- TmLaS3 (P21/m): r²SCAN n-type DOS effective mass 0.49 mₑ, effective density of states at the conduction band edge at 300 K 8.5e+18 cm^-3, spacing of the two lowest CBs 0.17 eV, effective hole mass 0.79 mₑ, density of states effective mass of holes 0.78 mₑ, effective density of states in the valence band at 300 K 1.7e+19 cm^-3
- ordered Mg0.25Zn0.75O (R3m): r²SCAN net magnetization 0.00 μB per atom